Calculated properties

ZrSn2S4Se2 (P3m1) (at 1 GPa) was studied in r²SCAN+D3(BJ), where its ΔV/V_0 equals -3.122 %. Within GAM, CdGa₇ (Fm3̄m, cubic) is found to have a DOS within ~0.2 eV of E_F of 0.291 states/eV per atom, a Voigt–Reuss–Hill shear modulus of 21.77 GPa, a Hill-averaged Young's modulus of 57.20 GPa, an elastic stiffness coefficient c11 of 62.18 GPa, an elastic stiffness coefficient c12 of 45.69 GPa and an elastic stiffness coefficient c44 of 40.72 GPa. Ta₃V₈W (P3m1, trigonal) was studied in r²SCAN, where its bulk modulus B_0 equals 220 GPa. Cd₁₁HfTe₁₆Zn₄ (I4̄2m, tetragonal) was studied in r²SCAN+rVV10 (remark: the magnetic order is undecided), where its magnetization M equals 0.1 μ_B/atom. Within r²SCAN, the AgO₅PSn (100) surface (C2/c, monoclinic) (top layer O, then O and AgSnOP, from the bulk band edges) is found to have a CBM depth below vacuum of 4.3 eV. Bi₅Ca₅Zn₂ (C2/m, monoclinic) was studied in r²SCAN+rVV10, where its V_zz(Zn) equals 1.77 ×10²¹ V/m², its η_Q(Zn) equals 0.81, its Zn NQCC (absolute value) equals 5.21 MHz and its highest NQR transition frequency for Zn equals 1.42 MHz. Within r²SCAN, HfLa₂O₅ (C2/c, monoclinic) is found to have an elastic stiffness constant C11 of 220 GPa, an elastic stiffness constant C12 of 83.0 GPa, an elastic stiffness constant C13 of 109 GPa, an elastic stiffness constant C22 of 262 GPa, an elastic stiffness constant C23 of 107 GPa and an elastic stiffness constant C33 of 247 GPa. Within r²SCAN, Al₈Ga₂Hf (Immm, orthorhombic) is found to have an elastic stiffness constant C44 of 27.1 GPa, an elastic stiffness constant C55 of 53.8 GPa and an elastic stiffness constant C66 of 54.1 GPa.